{"formula": "BaSr₃Ca₄Sn₄", "sg": "Pm, #6", "xc": "PBEsol", "shear modulus (VRH average) [GPa]": 20.07, "Young's modulus E in the Hill approximation [GPa]": 49.66, "highest Gamma-point phonon wavenumber of the calculated cell [cm^-1]": 183.6, "BaCaSn–SrCaSn mixing energy (Pnma endmembers as reference) [meV/atom]": 2.220, "Poisson's ratio (Voigt–Reuss–Hill average)": 0.237, "v_L (polycrystal) [km/s]": 3.744}
{"formula": "(100)-oriented Pb₂FeTaO₆ surface", "sg": "I4/m, #87", "case": "5.6 Å thick layer", "xc": "LDA+U+SOC", "remark": "not the ground state; doubtful: it includes the strain energy of another functional's geometry", "γ_surf [J/m²]": 0.6}
{"formula": "B₂PAs", "sg": "P4̄m2, #115", "xc": "HSE06", "calculated minimum direct energy gap [eV]": 1.989}
{"formula": "cubic LaPt₂(110) on orthorhombic CaZrO₃(100)", "xc": "r2SCAN+rVV10", "shortest interfacial contact distance [angstrom]": 2.43, "interfacial dipole shift [eV]": 0.708}